Computed values

PBE0 predicts that N on O's site next to a vacancy of O in monoclinic HfO2 (space group P21/c) (remark: the host may rearrange around N_O–v_O(+7); N_O–v_O(+7) may not be converged; N_O(+5) may not be converged) has a complex binding energy for N_O⁵⁺ + V_O²⁺ ⇌ (N_O-V_O)⁷⁺ (positive means attraction) of -1.22 eV. HSE06 predicts that a tin–aluminum defect pair (Sn_Ga–Al_Ga) in IGZO (InGaZnO4) (space group P2/m, monoclinic) (long-range-ordered alloy) has a complex binding energy for Al_Ga⁰ + Sn_Ga⁺ ⇌ (Al_Ga-Sn_Ga)⁺ (positive means attraction) of 0.02 eV. HSE06 gives a zinc–nitrogen defect pair (Zn_Al–N_O) in α-aluminum oxide a complex binding energy for Fermi energy at mid-gap (positive means attraction) of -0.65 eV, a complex binding energy for Fermi energy at the conduction band edge (positive means attraction) of -0.65 eV and a complex binding energy for neutral pair from neutral constituents (positive means attraction) of 1.21 eV. HSE06 gives F on O's site next to a vacancy of Y in cubic Y2O3 (space group Ia-3) a complex binding energy for F_O⁺ + V_Y³⁻ ⇌ (F_O-V_Y)²⁻ (positive means attraction) of 1.49 eV. r²SCAN gives B on Si's site next to Be on Si's site in 4H-SiC (space group P63mc) a complex binding energy for B_Si⁻ + Be_Si⁰ ⇌ (B_Si-Be_Si)⁻ (positive means attraction) of 0.56 eV, a complex binding energy for B_Si⁻ + Be_Si⁻ ⇌ (B_Si-Be_Si)²⁻ (positive means attraction) of -0.13 eV and a complex binding energy for B_Si⁻ + Be_Si²⁻ ⇌ (B_Si-Be_Si)³⁻ (positive means attraction) of -0.99 eV. HSE06 predicts that Hf on Si's site next to N on O's site in α-quartz SiO2 (space group P3221) has a complex binding energy for Hf_Si⁰ + N_O⁺ + h⁺ ⇌ (Hf_Si-N_O)²⁺ (positive means attraction) of 1.59 eV, a complex binding energy for Hf_Si⁰ + N_O⁺ ⇌ (Hf_Si-N_O)⁺ (positive means attraction) of 0.18 eV, a complex binding energy for Hf_Si⁰ + N_O⁰ ⇌ (Hf_Si-N_O)⁰ (positive means attraction) of -0.24 eV and a complex binding energy for Hf_Si⁰ + N_O⁻ ⇌ (Hf_Si-N_O)⁻ (positive means attraction) of -0.21 eV. r²SCAN gives a lithium–carbon defect pair (Li_i–C_O) in monoclinic gallium(III) oxide (remark: the host may rearrange around C_O–Li_i(+3); the host may rearrange around C_O(+2)) a complex binding energy for C_O²⁺ + Li_i⁺ ⇌ (C_O-Li_i)³⁺ (positive means attraction) of -0.49 eV. HSE06 predicts that a silicon–calcium defect pair (Si_Zr–Ca_Zr) in baddeleyite (zirconium dioxide) has a complex binding energy for Fermi energy at mid-gap (positive means attraction) of 0.58 eV.